Simulation summary

When Fe1 La4 O1 S6 in No. 8 is calculated with r²SCAN, the isochoric molar heat capacity at 50 K is 84 J/(mol K), the isochoric molar heat capacity at 100 K is 175 J/(mol K), the isochoric molar heat capacity at 200 K is 252 J/(mol K), the isochoric molar heat capacity at 298 K is 276 J/(mol K), the isochoric molar heat capacity at 600 K is 293 J/(mol K) and the isochoric molar heat capacity at 1000 K is 298 J/(mol K).
When Be1 Cu2 S4 Si1 in No. 121 is calculated with r²SCAN, the isochoric molar heat capacity at 50 K is 34.4 J/(mol K), the isochoric molar heat capacity at 100 K is 80.0 J/(mol K), the isochoric molar heat capacity at 200 K is 140.8 J/(mol K), the isochoric molar heat capacity at 298 K is 167.2 J/(mol K), the isochoric molar heat capacity at 600 K is 190.4 J/(mol K) and the isochoric molar heat capacity at 1000 K is 196.0 J/(mol K).
When Au3 Cs5 H1 in No. 140 is calculated with r²SCAN, the isochoric molar heat capacity at 50 K is 175.5 J/(mol K), the isochoric molar heat capacity at 100 K is 193.5 J/(mol K), the isochoric molar heat capacity at 200 K is 205.2 J/(mol K), the isochoric molar heat capacity at 298 K is 213.3 J/(mol K), the isochoric molar heat capacity at 600 K is 220.5 J/(mol K) and the isochoric molar heat capacity at 1000 K is 223.2 J/(mol K).
We ran r²SCAN on ordered Mg0.125Zn0.875Se in No. 216 and found that its isochoric molar heat capacity at 50 K is 16.2 J/(mol K), its isochoric molar heat capacity at 100 K is 32.6 J/(mol K), its isochoric molar heat capacity at 200 K is 44.0 J/(mol K), its isochoric molar heat capacity at 298 K is 47.0 J/(mol K), its isochoric molar heat capacity at 600 K is 49.2 J/(mol K) and its isochoric molar heat capacity at 1000 K is 49.6 J/(mol K).
When O6 Ti2 Zr1 in No. 8 is calculated with r²SCAN, the isochoric molar heat capacity at 50 K is 19.8 J/(mol K), the isochoric molar heat capacity at 100 K is 61.2 J/(mol K), the isochoric molar heat capacity at 200 K is 128.7 J/(mol K), the isochoric molar heat capacity at 298 K is 166.5 J/(mol K), the isochoric molar heat capacity at 600 K is 206.1 J/(mol K) and the isochoric molar heat capacity at 1000 K is 216.9 J/(mol K).
We ran r²SCAN on B1 K1 O8 S2 in No. 130 and found that its isochoric molar heat capacity at 50 K is 37 J/(mol K), its isochoric molar heat capacity at 100 K is 78 J/(mol K), its isochoric molar heat capacity at 200 K is 136 J/(mol K), its isochoric molar heat capacity at 298 K is 178 J/(mol K), its isochoric molar heat capacity at 600 K is 247 J/(mol K) and its isochoric molar heat capacity at 1000 K is 277 J/(mol K).
When U4FeGa12 in Im-3m is calculated with r²SCAN, the isochoric molar heat capacity at 50 K is 150 J/(mol K), the isochoric molar heat capacity at 100 K is 304 J/(mol K), the isochoric molar heat capacity at 200 K is 388 J/(mol K), the isochoric molar heat capacity at 298 K is 406 J/(mol K), the isochoric molar heat capacity at 600 K is 420 J/(mol K) and the isochoric molar heat capacity at 1000 K is 423 J/(mol K).
When Fe1 S6 Ti3 in No. 163 is calculated with r²SCAN, the isochoric molar heat capacity at 50 K is 43 J/(mol K), the isochoric molar heat capacity at 100 K is 119 J/(mol K), the isochoric molar heat capacity at 200 K is 198 J/(mol K), the isochoric molar heat capacity at 298 K is 224 J/(mol K), the isochoric molar heat capacity at 600 K is 243 J/(mol K) and the isochoric molar heat capacity at 1000 K is 247 J/(mol K).
We ran r²SCAN on Cl2 Yb1 in No. 61 and found that its isochoric molar heat capacity at 50 K is 30.0 J/(mol K), its isochoric molar heat capacity at 100 K is 54.0 J/(mol K), its isochoric molar heat capacity at 200 K is 68.4 J/(mol K), its isochoric molar heat capacity at 298 K is 71.7 J/(mol K), its isochoric molar heat capacity at 600 K is 74.1 J/(mol K) and its isochoric molar heat capacity at 1000 K is 74.4 J/(mol K). When it is measured, the heat capacity is 82.9 J/(mol K) (298 K).
We ran r2SCAN+rVV10 on Cs3 S3 Sb1 in No. 198 and found that its isochoric molar heat capacity at 50 K is 95.2 J/(mol K), its isochoric molar heat capacity at 100 K is 133.7 J/(mol K), its isochoric molar heat capacity at 200 K is 159.6 J/(mol K), its isochoric molar heat capacity at 298 K is 167.3 J/(mol K), its isochoric molar heat capacity at 600 K is 172.9 J/(mol K) and its isochoric molar heat capacity at 1000 K is 173.6 J/(mol K).
When Ru4 Si3 in No. 62 is calculated with r²SCAN, the isochoric molar heat capacity at 50 K is 25.2 J/(mol K), the isochoric molar heat capacity at 100 K is 78.4 J/(mol K), the isochoric molar heat capacity at 200 K is 135.1 J/(mol K), the isochoric molar heat capacity at 298 K is 154.7 J/(mol K), the isochoric molar heat capacity at 600 K is 169.4 J/(mol K) and the isochoric molar heat capacity at 1000 K is 172.9 J/(mol K).
We ran r²SCAN on ThCr2Si2-type SrCo2Si2 and found that its isochoric molar heat capacity at 50 K is 19.5 J/(mol K), its isochoric molar heat capacity at 100 K is 55.0 J/(mol K), its isochoric molar heat capacity at 200 K is 94.5 J/(mol K), its isochoric molar heat capacity at 298 K is 109.0 J/(mol K), its isochoric molar heat capacity at 600 K is 120.5 J/(mol K) and its isochoric molar heat capacity at 1000 K is 123.0 J/(mol K).
When BaVTeO6 in P-31c is calculated with r²SCAN, the isochoric molar heat capacity at 50 K is 34.2 J/(mol K), the isochoric molar heat capacity at 100 K is 72.0 J/(mol K), the isochoric molar heat capacity at 200 K is 132.3 J/(mol K), the isochoric molar heat capacity at 298 K is 168.3 J/(mol K), the isochoric molar heat capacity at 600 K is 207.0 J/(mol K) and the isochoric molar heat capacity at 1000 K is 217.8 J/(mol K).
We ran r²SCAN on Fe1 H8 Mg2 Sr1 in No. 164 and found that its isochoric molar heat capacity at 50 K is 20 J/(mol K), its isochoric molar heat capacity at 100 K is 54 J/(mol K), its isochoric molar heat capacity at 200 K is 101 J/(mol K), its isochoric molar heat capacity at 298 K is 139 J/(mol K), its isochoric molar heat capacity at 600 K is 216 J/(mol K) and its isochoric molar heat capacity at 1000 K is 259 J/(mol K).
We ran r2SCAN+U+rVV10 on Cl8 Ga2 Ni1 in No. 15 and found that its isochoric molar heat capacity at 50 K is 88 J/(mol K), its isochoric molar heat capacity at 100 K is 164 J/(mol K), its isochoric molar heat capacity at 200 K is 230 J/(mol K), its isochoric molar heat capacity at 298 K is 252 J/(mol K), its isochoric molar heat capacity at 600 K is 268 J/(mol K) and its isochoric molar heat capacity at 1000 K is 272 J/(mol K).
We ran r2SCAN+rVV10 on gamma-NH4I and found that its isochoric molar heat capacity at 50 K is 26.4 J/(mol K), its isochoric molar heat capacity at 100 K is 45.0 J/(mol K), its isochoric molar heat capacity at 200 K is 63.0 J/(mol K), its isochoric molar heat capacity at 298 K is 70.2 J/(mol K), its isochoric molar heat capacity at 600 K is 88.8 J/(mol K) and its isochoric molar heat capacity at 1000 K is 109.2 J/(mol K). As measured, NH4I (Fm-3m) has a heat capacity of 81.694 J/(mol K) (298.15 K, from polynomial fit to data).
When As1 Ca1 P2 in No. 2 is calculated with r²SCAN, the isochoric molar heat capacity at 50 K is 21.6 J/(mol K), the isochoric molar heat capacity at 100 K is 51.2 J/(mol K), the isochoric molar heat capacity at 200 K is 79.6 J/(mol K), the isochoric molar heat capacity at 298 K is 89.2 J/(mol K), the isochoric molar heat capacity at 600 K is 96.8 J/(mol K) and the isochoric molar heat capacity at 1000 K is 98.8 J/(mol K).
We ran r2SCAN+rVV10 on As2 Se6 Te1 in No. 12 and found that its isochoric molar heat capacity at 50 K is 95.4 J/(mol K), its isochoric molar heat capacity at 100 K is 171.0 J/(mol K), its isochoric molar heat capacity at 200 K is 208.8 J/(mol K), its isochoric molar heat capacity at 298 K is 216.9 J/(mol K), its isochoric molar heat capacity at 600 K is 222.3 J/(mol K) and its isochoric molar heat capacity at 1000 K is 224.1 J/(mol K).
We ran r2SCAN+rVV10 on Ba1 F1 Te1 in No. 12 and found that its isochoric molar heat capacity at 50 K is 33.0 J/(mol K), its isochoric molar heat capacity at 100 K is 55.2 J/(mol K), its isochoric molar heat capacity at 200 K is 68.4 J/(mol K), its isochoric molar heat capacity at 298 K is 71.7 J/(mol K), its isochoric molar heat capacity at 600 K is 74.1 J/(mol K) and its isochoric molar heat capacity at 1000 K is 74.7 J/(mol K).
We ran r²SCAN on Ca4 O5 Zn1 in No. 79 and found that its isochoric molar heat capacity at 50 K is 27 J/(mol K), its isochoric molar heat capacity at 100 K is 89 J/(mol K), its isochoric molar heat capacity at 200 K is 175 J/(mol K), its isochoric molar heat capacity at 298 K is 210 J/(mol K), its isochoric molar heat capacity at 600 K is 238 J/(mol K) and its isochoric molar heat capacity at 1000 K is 245 J/(mol K).
We ran r²SCAN on Fe1 P4 Ru1 in No. 10 and found that its isochoric molar heat capacity at 50 K is 7.2 J/(mol K), its isochoric molar heat capacity at 100 K is 40.8 J/(mol K), its isochoric molar heat capacity at 200 K is 97.8 J/(mol K), its isochoric molar heat capacity at 298 K is 121.8 J/(mol K), its isochoric molar heat capacity at 600 K is 142.2 J/(mol K) and its isochoric molar heat capacity at 1000 K is 147.0 J/(mol K).
We ran r²SCAN on Ca1 P3 in No. 2 and found that its isochoric molar heat capacity at 50 K is 16.0 J/(mol K), its isochoric molar heat capacity at 100 K is 44.0 J/(mol K), its isochoric molar heat capacity at 200 K is 74.8 J/(mol K), its isochoric molar heat capacity at 298 K is 86.4 J/(mol K), its isochoric molar heat capacity at 600 K is 96.0 J/(mol K) and its isochoric molar heat capacity at 1000 K is 98.4 J/(mol K).
We ran r2SCAN+rVV10 on NaBrO2·3H2O in No. 2 and found that its isochoric molar heat capacity at 50 K is 46 J/(mol K), its isochoric molar heat capacity at 100 K is 94 J/(mol K), its isochoric molar heat capacity at 200 K is 148 J/(mol K), its isochoric molar heat capacity at 298 K is 183 J/(mol K), its isochoric molar heat capacity at 600 K is 235 J/(mol K) and its isochoric molar heat capacity at 1000 K is 265 J/(mol K).
We ran r²SCAN on Fe1 Ni2 Se4 in No. 12 and found that its isochoric molar heat capacity at 50 K is 53.2 J/(mol K), its isochoric molar heat capacity at 100 K is 118.3 J/(mol K), its isochoric molar heat capacity at 200 K is 156.8 J/(mol K), its isochoric molar heat capacity at 298 K is 165.9 J/(mol K), its isochoric molar heat capacity at 600 K is 172.2 J/(mol K) and its isochoric molar heat capacity at 1000 K is 173.6 J/(mol K).
We ran r²SCAN on Al1 Ge1 O5 Y1 in No. 55 and found that its isochoric molar heat capacity at 50 K is 10.4 J/(mol K), its isochoric molar heat capacity at 100 K is 42.4 J/(mol K), its isochoric molar heat capacity at 200 K is 103.2 J/(mol K), its isochoric molar heat capacity at 298 K is 140.0 J/(mol K), its isochoric molar heat capacity at 600 K is 180.8 J/(mol K) and its isochoric molar heat capacity at 1000 K is 192.0 J/(mol K).
We ran r²SCAN on Ag1 O6 Pt1 Sr3 in No. 167 and found that its isochoric molar heat capacity at 50 K is 55 J/(mol K), its isochoric molar heat capacity at 100 K is 123 J/(mol K), its isochoric molar heat capacity at 200 K is 199 J/(mol K), its isochoric molar heat capacity at 298 K is 232 J/(mol K), its isochoric molar heat capacity at 600 K is 262 J/(mol K) and its isochoric molar heat capacity at 1000 K is 270 J/(mol K).
When cobaltite (CoAsS) is calculated with r²SCAN, the isochoric molar heat capacity at 50 K is 6.0 J/(mol K), the isochoric molar heat capacity at 100 K is 27.3 J/(mol K), the isochoric molar heat capacity at 200 K is 54.9 J/(mol K), the isochoric molar heat capacity at 298 K is 64.5 J/(mol K), the isochoric molar heat capacity at 600 K is 72.0 J/(mol K) and the isochoric molar heat capacity at 1000 K is 73.8 J/(mol K). In the lab, CoAsS (Pca21) shows a heat capacity of 68.7 J/(mol K) (cobaltite).
We ran r²SCAN on Be1 Mg1 S2 in No. 8 and found that its isochoric molar heat capacity at 50 K is 10.4 J/(mol K), its isochoric molar heat capacity at 100 K is 32.4 J/(mol K), its isochoric molar heat capacity at 200 K is 66.0 J/(mol K), its isochoric molar heat capacity at 298 K is 81.2 J/(mol K), its isochoric molar heat capacity at 600 K is 94.4 J/(mol K) and its isochoric molar heat capacity at 1000 K is 97.6 J/(mol K).
When La2 Mn1 O6 in No. 15 is calculated with r2SCAN+U, the isochoric molar heat capacity at 50 K is 36.9 J/(mol K), the isochoric molar heat capacity at 100 K is 88.2 J/(mol K), the isochoric molar heat capacity at 200 K is 148.5 J/(mol K), the isochoric molar heat capacity at 298 K is 176.4 J/(mol K), the isochoric molar heat capacity at 600 K is 207.9 J/(mol K) and the isochoric molar heat capacity at 1000 K is 217.8 J/(mol K).
We ran r²SCAN on As2 Ca1 Mg2 in No. 164 and found that its isochoric molar heat capacity at 50 K is 27.5 J/(mol K), its isochoric molar heat capacity at 100 K is 71.5 J/(mol K), its isochoric molar heat capacity at 200 K is 105.5 J/(mol K), its isochoric molar heat capacity at 298 K is 115.5 J/(mol K), its isochoric molar heat capacity at 600 K is 122.5 J/(mol K) and its isochoric molar heat capacity at 1000 K is 124.0 J/(mol K).
We ran r2SCAN+rVV10 on Ba3 S5 Ti1 in No. 140 and found that its isochoric molar heat capacity at 50 K is 83.7 J/(mol K), its isochoric molar heat capacity at 100 K is 147.6 J/(mol K), its isochoric molar heat capacity at 200 K is 191.7 J/(mol K), its isochoric molar heat capacity at 298 K is 207.0 J/(mol K), its isochoric molar heat capacity at 600 K is 219.6 J/(mol K) and its isochoric molar heat capacity at 1000 K is 222.3 J/(mol K).
When O8 P2 Sn1 Sr1 in No. 15 is calculated with r²SCAN, the isochoric molar heat capacity at 50 K is 34 J/(mol K), the isochoric molar heat capacity at 100 K is 86 J/(mol K), the isochoric molar heat capacity at 200 K is 155 J/(mol K), the isochoric molar heat capacity at 298 K is 198 J/(mol K), the isochoric molar heat capacity at 600 K is 259 J/(mol K) and the isochoric molar heat capacity at 1000 K is 283 J/(mol K).